BaCuAl₂ (R-3m) | r²SCAN | nearest-neighbour Cu–Al distance 2.53 Å | nearest-neighbour Ba–Al distance 3.58 Å
InTiSe₂ (P-6m2) | r²SCAN | nearest-neighbour Ti–Se distance 2.61 Å | nearest-neighbour In–Se distance 3.24 Å
Ca₃Pa₂MgAs₆ (C2/m) | r2SCAN+rVV10 | nearest-neighbour Pa–As distance 2.83 Å | nearest-neighbour Mg–As distance 2.89 Å | nearest-neighbour Ca–As distance 2.96 Å
Rb₂GeF₆ (P-3m1) | r²SCAN | nearest-neighbour Ge–F distance 1.81 Å | nearest-neighbour Rb–F distance 2.95 Å
Y₆BiP₃S₂ (C2/m) | r²SCAN | nearest-neighbour Y–P distance 2.74 Å | nearest-neighbour Y–S distance 2.84 Å | nearest-neighbour Y–Bi distance 3.00 Å
BaAu₂GeS₄ (I222) | r2SCAN+rVV10 | nearest-neighbour Ge–S distance 2.24 Å | nearest-neighbour Au–S distance 2.33 Å | nearest-neighbour Ba–S distance 3.26 Å
CaLaTiO₄ (Aem2) | r2SCAN+U | nearest-neighbour Ti–O distance 1.98 Å | nearest-neighbour La–O distance 2.26 Å | nearest-neighbour Ca–O distance 2.28 Å
Ti₁₀CuSb₅ (I422) | r²SCAN | nearest-neighbour Cu–Sb distance 2.61 Å | closest Ti–Ti contact distance 2.61 Å | nearest-neighbour Ti–Sb distance 2.75 Å | nearest-neighbour Ti–Cu distance 2.76 Å
TlThBr₅ (Immm) | r2SCAN+rVV10 | nearest-neighbour Th–Br distance 2.78 Å | nearest-neighbour Tl–Br distance 3.21 Å
V₃CrMn₄ (P4/mmm) | r²SCAN | nearest-neighbour V–Mn distance 2.58 Å | nearest-neighbour Cr–Mn distance 2.63 Å
C₁₁H₆ClN₄O₃Re (P-1) | r2SCAN+rVV10 | nearest-neighbour C–H distance 1.08 Å | nearest-neighbour C–O distance 1.15 Å | nearest-neighbour C–N distance 1.33 Å | nearest-neighbour Re–C distance 1.90 Å | nearest-neighbour Re–Cl distance 2.50 Å
NaAg₅Cl₆ (C2/m) | r²SCAN | nearest-neighbour Ag–Cl distance 2.76 Å | nearest-neighbour Na–Cl distance 2.79 Å